DFT results

SmMg₂H₇ (P4₁2₁2) / r2SCAN / electron Frohlich coupling: 1.83 / electron polaron binding: 224 meV / hole Frohlich coupling: 1.53 / hole polaron binding: 188 meV / mean longitudinal polar phonon: 119 meV
CaAu₂O₄ (I4₁/a) / r2SCAN / electron Frohlich coupling: 2.03 / electron polaron binding: 95 meV / electron polaron mass: 4.3 m_e / mean longitudinal polar phonon: 46 meV
Hf2N2S (P-3m1) / r2SCAN / electron Frohlich coupling: 0.866 / electron polaron binding: 52 meV / electron polaron mass: 0.52 m_e / hole Frohlich coupling: 0.869 / hole polaron binding: 52 meV / hole polaron mass: 0.53 m_e
HgCd₂S₃ (Cmc2₁) / r²SCAN+rVV10 and r²SCAN / electron Frohlich coupling: 0.529 / electron polaron binding: 16 meV / electron polaron mass: 0.12 m_e / hole Frohlich coupling: 1.35 / hole polaron binding: 40 meV / mean longitudinal polar phonon: 29 meV
antifluorite Rb2S (Fm-3m) / r²SCAN+rVV10 and r²SCAN / electron Frohlich coupling: 2.11 / electron polaron binding: 57 meV / electron polaron mass: 0.53 m_e / hole Frohlich coupling: 7.25 / mean longitudinal polar phonon: 26 meV
SrAsF₅ (Pbcm) / r2SCAN / electron Frohlich coupling: 6.32 / hole Frohlich coupling: 10.5 / mean longitudinal polar phonon: 46 meV
La₃TaO₇ (P1̄) / r2SCAN / electron Frohlich coupling: 4.11 / electron polaron binding: 287 meV / mean longitudinal polar phonon: 65 meV
MgScInS₄ (Imma) / r2SCAN / electron Frohlich coupling: 0.805 / electron polaron binding: 34 meV / electron polaron mass: 0.28 m_e / mean longitudinal polar phonon: 41 meV
Zn3GaAlSe6 (R3) / r2SCAN / electron Frohlich coupling: 0.517 / electron polaron binding: 15 meV / electron polaron mass: 0.20 m_e / hole Frohlich coupling: 1.46 / hole polaron binding: 44 meV / hole polaron mass: 1.5 m_e
SrAlSiH (P3m1) / r2SCAN / electron Frohlich coupling: 0.438 / electron polaron binding: 21 meV / hole Frohlich coupling: 0.536 / hole polaron binding: 26 meV
RuPS (P21/c) / r2SCAN / electron Frohlich coupling: 0.309 / electron polaron binding: 15 meV / electron polaron mass: 1.4 m_e / hole Frohlich coupling: 0.265 / hole polaron binding: 13 meV / hole polaron mass: 0.80 m_e
Cd₄Be₃Si₃O₁₂Te (P4̄3n) / r2SCAN / electron Frohlich coupling: 1.86 / electron polaron binding: 97 meV / electron polaron mass: 0.54 m_e / mean longitudinal polar phonon: 51 meV